Simulation summary

| Formula | Symmetry | Theory | Volume [Å³/atom] |
|---|---|---|---|
| Fr2ThF6 | Immm | DFT-r2SCAN | 22.8 |
| chalcopyrite In0.5Al0.5As | - | r2SCAN+rVV10 | 25.2 |